Compound & Space group & System & Method & Remark & Result & experiment \\
\hline
SrHfSe3 & Cmcm & - & MACE-MPA-0 (machine-learned potential) & - & lowest zone-center optical phonon frequency (negative if imaginary) -58.29 cm⁻¹ & - \\
Ge2BiSbSe5 & Cm & +1% uniaxial strain along [100], other dimensions held & PBEsol & - & lowest zone-center optical phonon frequency (negative if imaginary) -47.66 cm⁻¹ & - \\
In2S3 & Fddd & - & r2SCAN shifted to the HSE06 gap & - & n(0) 2.64; electronic contribution to the dielectric constant 6.99; refractive index n (λ = 589 nm) 2.97; long-wavelength birefringence 0.024; double refraction for 589 nm light 0.125; photon energy at which the direct absorption coefficient reaches 1 μm⁻¹ 2.10 eV & In2S3 (I41/amd): electronic permittivity = 6.5; In2S3 (γ, P-3m1): refractive index = 3.06 (300 K, As-doped) \\
BiRhO3 & C2/m & - & r2SCAN & - & energy above the ground-state hull 42 meV/atom; cohesive energy of the solid 4.31 eV/atom; theoretical density 9.06 g/cm³; DFT+SOC formation energy -0.980 eV/atom & - \\
epsilon-Ti2N & - & +2.4% equibiaxial strain in (110), other strain components zero & r2SCAN & - & D(E) averaged from about 0.2 eV below to about 0.2 eV above EF 0.486 states/eV per atom; energy difference ΔE with respect to the unstrained lattice 22.10 meV/atom; mean biaxial stress (tension positive) 11.57 GPa & - \\
MgZnS2 & Pmn21 & (100) surface, 11.7 Å film & PBEsol & - & VBM depth below vacuum 6.23 eV & - \\
RbKTi4(PO4)6 & R-3 & - & r2SCAN & - & effective mass of holes in the a–b plane 3.6 m0; c-axis hole effective mass 14 m0 & - \\
Ti2CTe2 & P-3m1 & - & r2SCAN+rVV10 & - & unscreened Drude plasma energy 3.86 eV; smallest principal Drude plasma energy ħω_p 1.68 eV; lowest-energy plasmon 6.84 eV; solar absorptance at zero transmittance 48 %; light transmittance τv of a 10 nm layer 30 %; width of the hyperbolic region 0.34 eV & - \\
CaRh6Ge3Sb & P-6m2 & - & r2SCAN & - & density of electronic states at εF 0.32 per eV per atom & - \\
In4Ta4MoSe10 & P-3m1 & - & rev-vdW-DF2 & - & isolated-layer ionization energy IE (work function if metallic) 5.55 eV; ΔE_vac across an isolated layer 0.00 eV; calculated bulk-to-monolayer band-gap widening 0.00 eV; net sheet magnetisation of a free-standing layer 0 μB per nm² & - \\
Li2Se & Fdd2 & - & PBEsol & - & lowest zone-center optical phonon frequency (negative if imaginary) 46.96 cm⁻¹; mean clamped-ion dielectric constant 4.938; n∞ (orientational average) 2.222 & - \\
VCuAl & P4/nmm & W_V defect, 1 in every 8 substituted & LDA & - & D(E) averaged from about 0.4 eV below to about 0.4 eV above EF 0.548 states/eV per atom & - \\
MgPt3O6 & Cmmm & - & r2SCAN & - & zz component of the Mg electric-field-gradient tensor in its principal axis system 1.95 ×10²¹ V/m²; asymmetry parameter of the electric field gradient at Mg 0.36; magnitude of the Mg quadrupole coupling constant 9.40 MHz; highest pure quadrupole resonance frequency of magnesium 2.75 MHz & - \\
SrMg30TiO32 & P4/mmm & - & r2SCAN+U & - & magnetization 0.038 T & - \\
C4H12P10S8 & P-1 & - & r2SCAN+D3(BJ) & - & B0 15 GPa & - \\
ZrRh2Au & Fm-3m & - & r2SCAN & - & theoretical density 12.54 g/cm³; signed distance to the hull of all other phases (positive above) 164 meV/atom; cohesive energy of the solid 5.56 eV/atom; Fermi-level density of states 1.08 per eV per atom & - \\
CrMn2Si6 & C222 & - & r2SCAN & - & Bader volume averaged over Cr sites 9.9 Å^3; Bader volume averaged over Mn sites 10.4 Å^3; Bader volume averaged over Si sites 12.3 Å^3 & - \\
K2NaMnO4 & Fddd & - & r2SCAN+U & - & c-axis hole effective mass 9.0 m0; hole effective mass along [100] 21 m0 & - \\
LiTiPtGa & F-43m & - & RPA@r2SCAN & - & formation energy per atom -0.82 eV/atom & - \\
KLiHg2I6 & R-3 & - & r2SCAN+rVV10 & - & asymmetry parameter of the electric field gradient at I 0.23; magnitude of the I quadrupole coupling constant 933 MHz; highest pure quadrupole resonance frequency of iodine 277 MHz & - \\
SrIn2P2 & P63/mmc & Si_P defect & r2SCAN+rVV10 with HSE06 band edges & - & (0/1-) charge transition level above the VBM 0.01 eV; (0/1-) charge transition level below the CBM 1.01 eV & - \\
NdTa3O9 & P21/m & - & r2SCAN & has imaginary modes & electronic contribution to the dielectric constant 4.86; refr. index 2.20; refractive index anisotropy (Δn) 0.131; below-gap reflectance 0.141; electronic part of the polarisability (αel) 22.5 Å³ per formula unit; maximum polar LO phonon wavenumber 941 cm⁻¹ & - \\
Al5Sb3Po3 & Pmm2 & - & r2SCAN+rVV10 & - & hole effective mass along [100] 0.17 m0; c-axis hole effective mass 0.99 m0 & - \\
Y6BiAs3P2 & C2/m & - & r2SCAN+rVV10 & - & elastic constant C44 81.0 GPa; elastic constant C55 47.5 GPa; elastic constant C66 43.4 GPa; elastic constant C15 17.9 GPa; elastic constant C25 -8.8 GPa; elastic constant C35 -7.9 GPa & - \\